{"compound": "Fe1 Ni1 Pt1", "space_group": "I4mm", "method": "MACE-MPA-0 (machine-learned potential)", "volume of the unit cell [Å³]": 78.29, "number of formula units Z": 2, "volume per atom [Å³]": 13.05}
{"compound": "Ag1 W1", "space_group": "Cmmm", "method": "GGA-PBEsol", "unit cell volume (Z = 2) [Å³]": 64.36}
{"compound": "Ag1 Al3 Eu1", "space_group": "I4mm", "method": "GGA-PBEsol", "cell volume [Å³]": 203.1, "number of atoms in the cell": 10, "volume per atom [Å³]": 20.31}
{"compound": "In4 P6 S18", "space_group": "P2₁/c", "method": "HSE06+D3", "cell volume V (56 atoms) [Å³]": 1198, "volume per atom [Å³]": 21.39}
{"compound": "manganese disulfide", "space_group": "R3̄m", "method": "rev-vdW-DF2", "unit cell volume (hexagonal axes, Z = 3) [Å³]": 171.1}
{"compound": "Ge5 Si4 Sn1", "space_group": "Cm", "method": "GFN1-xTB (tight binding)", "volume of the conventional unit cell [Å³]": 478.0, "number of formula units Z": 2}
{"compound": "LTB", "space_group": "C2", "method": "r²SCAN", "conventional cell volume [Å³]": 251.2, "number of atoms in the cell": 26, "volume per atom [Å³]": 9.660}
{"compound": "YAl3PN3", "space_group": "Cm", "method": "GGA-PBE", "conventional cell volume [Å³]": 229.3, "number of atoms in the cell": 16}
{"compound": "Al1 As3 Ga2 In3 Sb3", "space_group": "P31m", "method": "SevenNet-l3i5 (machine-learned potential)", "cell volume V [Å³]": 356.8, "number of atoms in the cell": 12, "volume per atom [Å³]": 29.73}
{"compound": "IrSbO3", "space_group": "R-3", "method": "r²SCAN+rVV10", "conventional cell volume (hexagonal axes) [Å³]": 450.0, "number of atoms in the cell": 30}
{"compound": "Ge1 Si3 Ta2", "space_group": "Cm", "method": "r²SCAN+SOC", "unit cell volume [Å³]": 178.6, "number of formula units Z": 2, "volume per atom [Å³]": 14.89}
{"compound": "K2AuH5", "space_group": "I4mm", "method": "GGA-PBEsol", "unit cell volume [Å³]": 269.9, "number of formula units Z": 2}